Calculated properties

AuSr2Zn3 in Fmmm, no. 69 was studied in r²SCAN, where its avg. Bader charge (Sr) equals 1.38 e, its avg. Bader charge (Au) equals -1.30 e and its avg. Bader charge (Zn) equals -0.48 e.
MnScSi in P-62m, no. 189 was studied in r²SCAN, where its avg. Bader charge (Sc) equals 1.52 e, its avg. Bader charge (Mn) equals 0.12 e and its avg. Bader charge (Si) equals -1.64 e.
Within r²SCAN, NP3Te4Y8 in R-3m, no. 166 is found to have an avg. Bader charge (Y) of 1.75 e, an avg. Bader charge (P) of -2.10 e, an avg. Bader charge (N) of -2.07 e and an avg. Bader charge (Te) of -1.40 e.
BaMgAgGe2 in I-4m2 was studied in r²SCAN, where its avg. Bader charge (Ba) equals 1.24 e, its avg. Bader charge (Mg) equals 1.51 e, its avg. Bader charge (Ag) equals -0.44 e and its avg. Bader charge (Ge) equals -1.16 e.
Within r²SCAN, Al2Pd4Zn3 in C2/m, no. 12 is found to have an avg. Bader charge (Pd) of -1.10 e, an avg. Bader charge (Zn) of 0.29 e and an avg. Bader charge (Al) of 1.76 e.
Within r²SCAN, half-Heusler FeTeTi is found to have an avg. Bader charge (Fe) of -0.65 e, an avg. Bader charge (Ti) of 1.29 e and an avg. Bader charge (Te) of -0.64 e.
Within r²SCAN, Y2MgGa3 in Fmmm is found to have an avg. Bader charge (Y) of 1.46 e, an avg. Bader charge (Mg) of 1.35 e and an avg. Bader charge (Ga) of -1.42 e.
Al5W in R-3c, no. 167 was studied in r²SCAN, where its avg. Bader charge (Al) equals 0.76 e.